Calculated properties

At the r2SCAN+rVV10 level, Sn3Sb6Te11Se (Cm) shows a formation energy of -0.18 eV per atom.